Simulation summary

Task: estimate the DFT (r2SCAN) result for rhombohedral Ba3YRhO6 (No. 167) (at 600 K).
Answer: frequency below which heat is carried (50%) 60 cm-1 and frequency below which heat is carried (90%) 201 cm-1

Task: estimate the DFT (r2SCAN) result for trigonal YCuZnP2 (No. 156) (at 300 K).
Answer: frequency below which heat is carried (50%) 65 cm-1 and frequency below which heat is carried (90%) 115 cm-1

Task: estimate the DFT (r2SCAN) result for tetragonal SrLa2S2F4 (No. 139) (at 300 K).
Answer: frequency below which heat is carried (50%) 59 cm-1 and frequency below which heat is carried (90%) 147 cm-1

Q: What does DFT (r2SCAN) give for tetragonal LaBiO2Te (No. 107) (at 300 K)?
A: The frequency below which heat is carried (50%) is 60 cm-1 and the frequency below which heat is carried (90%) is 334 cm-1.

Task: estimate the r2SCAN+U result for trigonal ZnMnAsO6 (No. 163) (at 600 K).
Answer: frequency below which heat is carried (50%) 80 cm-1 and frequency below which heat is carried (90%) 275 cm-1

Task: estimate the DFT (r2SCAN) result for monoclinic Rb2NaAl3F12 (No. 11) (at 300 K).
Answer: frequency below which heat is carried (50%) 143 cm-1 and frequency below which heat is carried (90%) 538 cm-1

Q: What does DFT (r2SCAN) give for SmSnF7 (P21/c) (at 600 K)?
A: The frequency below which heat is carried (50%) is 38 cm-1 and the frequency below which heat is carried (90%) is 139 cm-1.

Q: What does DFT (r2SCAN) give for monoclinic BiMgVO5 (No. 14) (at 300 K)?
A: The frequency below which heat is carried (50%) is 39 cm-1 and the frequency below which heat is carried (90%) is 146 cm-1.

Task: estimate the DFT (r2SCAN) result for monoclinic NdEr3S6 (No. 11) (at 600 K).
Answer: frequency below which heat is carried (50%) 43 cm-1 and frequency below which heat is carried (90%) 103 cm-1

Q: What does r2SCAN+U give for tetragonal CoGaTeO6 (No. 102) (at 600 K)?
A: The frequency below which heat is carried (50%) is 100 cm-1 and the frequency below which heat is carried (90%) is 220 cm-1.

Q: What does r2SCAN+rVV10 give for 3R-WS2 (at 600 K)?
A: The frequency below which heat is carried (50%) is 109 cm-1 and the frequency below which heat is carried (90%) is 142 cm-1.

Task: estimate the DFT (r2SCAN) result for melilite-type Dy2Be2GeO7 (at 300 K).
Answer: frequency below which heat is carried (50%) 51 cm-1 and frequency below which heat is carried (90%) 142 cm-1

Q: What does r2SCAN+rVV10 give for rhombohedral BiInSe2 (No. 160) (at 300 K)?
A: The frequency below which heat is carried (50%) is 27 cm-1 and the frequency below which heat is carried (90%) is 81 cm-1.

Task: estimate the r2SCAN+rVV10 result for trigonal SrCa2Bi2 (No. 164) (at 300 K).
Answer: frequency below which heat is carried (50%) 30 cm-1 and frequency below which heat is carried (90%) 67 cm-1

Q: What does DFT (r2SCAN) give for β-SbO2 (at 300 K)?
A: The frequency below which heat is carried (50%) is 57 cm-1 and the frequency below which heat is carried (90%) is 191 cm-1.

Q: What does DFT (r2SCAN) give for hexagonal Al(IO3)3 (No. 173) (at 600 K)?
A: The frequency below which heat is carried (50%) is 39 cm-1 and the frequency below which heat is carried (90%) is 106 cm-1.

Q: What does r2SCAN+rVV10 give for tetragonal BaSeS2 (No. 113) (at 300 K)?
A: The frequency below which heat is carried (50%) is 42 cm-1 and the frequency below which heat is carried (90%) is 85 cm-1.

Q: What does r2SCAN+U give for Ni5(SeO3)4Br2 (P-1) (at 600 K)?
A: The frequency below which heat is carried (50%) is 42 cm-1 and the frequency below which heat is carried (90%) is 190 cm-1.

Q: What does DFT (r2SCAN) give for monoclinic K2Ca3Si3O10 (No. 15) (at 300 K)?
A: The frequency below which heat is carried (50%) is 75 cm-1 and the frequency below which heat is carried (90%) is 395 cm-1.

Q: What does DFT (r2SCAN) give for orthorhombic K2PdS2 (No. 71) (at 300 K)?
A: The frequency below which heat is carried (50%) is 68 cm-1 and the frequency below which heat is carried (90%) is 134 cm-1.

Q: What does DFT (r2SCAN) give for tetragonal Cd4OF6 (No. 137) (at 300 K)?
A: The frequency below which heat is carried (50%) is 42 cm-1 and the frequency below which heat is carried (90%) is 124 cm-1.

Q: What does DFT (r2SCAN) give for hexagonal ZnO (No. 186) (at 300 K)?
A: The frequency below which heat is carried (50%) is 81 cm-1 and the frequency below which heat is carried (90%) is 168 cm-1.

Task: estimate the r2SCAN+rVV10 result for monoclinic Sr5N2Se2 (No. 12) (at 300 K).
Answer: frequency below which heat is carried (50%) 39 cm-1 and frequency below which heat is carried (90%) 145 cm-1

Task: estimate the r2SCAN+U result for rhombohedral Mg2FeSbO6 (No. 146) (at 600 K).
Answer: frequency below which heat is carried (50%) 83 cm-1 and frequency below which heat is carried (90%) 167 cm-1